Rb$_2$MgHF$_3$ (space group Immm, no. 71), (100) face, 4.0 Å film
functional: r2SCAN
remark: doubtful
calculated smallest direct gap: 4.496 eV

Rb$_4$OCl$_2$ (space group I4/mmm, no. 139)
functional: r2SCAN
calculated smallest direct gap: 0.810 eV

carbon dioxide (CO$_2$) (space group P4$_2$/mnm, no. 136), at 1 GPa
functional: PBEsol0
calculated smallest direct gap: 9.597 eV

Ag5BrI4 (space group I4/mmm), on the lattice of Na5BrI4
functional: HSE06
calculated smallest direct gap: 3.022 eV

strontium trisulfide (SrS$_3$) (space group Aea2, no. 41), (010) face, 12.1 Å film
functional: HSE06
calculated smallest direct gap: 2.248 eV

Pb$_4$MgS$_5$ (space group R$\bar{3}$m, no. 166), at 0.5 GPa
functional: LDA
remark: doubtful: the gap is so narrow that the bands may be crossed or inverted
calculated smallest direct gap: 0.238 eV

NaC$_2$S$_2$ (space group C2/m, no. 12)
functional: evGW0@r²SCAN
calculated smallest direct gap: 3.200 eV

silicon(IV) selenide (SiSe$_2$) (space group Ibam, no. 72)
functional: HSE06+D3
calculated smallest direct gap: 3.237 eV
median energy of the optical transitions: 7.543 eV

Sr$_2$AsI (space group R$\bar{3}$m, no. 166), +3% uniaxial strain along [1-100], other dimensions held
functional: GW (G₀W₀@r²SCAN)
calculated smallest direct gap: 2.836 eV

Sc2YAlN4 (space group P3m1)
functional: WC
calculated smallest direct gap: 1.816 eV

B$_7$N$_5$P$_2$ (space group I$\bar{4}$m2, no. 119), at 5 GPa
functional: HSE06
calculated smallest direct gap: 2.010 eV

Ga$_3$Al$_2$P$_4$Sb (space group R3m, no. 160)
functional: LDA
remark: doubtful: the gap is so narrow that the bands may be crossed or inverted
calculated smallest direct gap: 0.051 eV

CsRbAgAs (space group P2$_1$/m, no. 11)
functional: HSE06
calculated smallest direct gap: 1.666 eV
hole mass (harmonic mean over directions): 1.755 m_e

lithium metaniobate (LiNbO$_3$) (space group P4mm, no. 99)
functional: HSE06
calculated smallest direct gap: 4.202 eV
median energy of the optical transitions: 9.092 eV
measured: LiNbO3 (R3c): smallest direct gap = 3.9 eV (single crystal, 298 K, direct transition)

cubic perovskite strontium metasilicate, -1.5% biaxial strain in the (001) plane
functional: HSE06
calculated smallest direct gap: 5.683 eV
energy relative to the unstrained cell: 5.527 meV/atom
mean in-plane stress, positive in tension: -5.922 GPa

TiO$_3$ (space group Cmcm, no. 63)
functional: rev-vdW-DF2
calculated smallest direct gap: 2.188 eV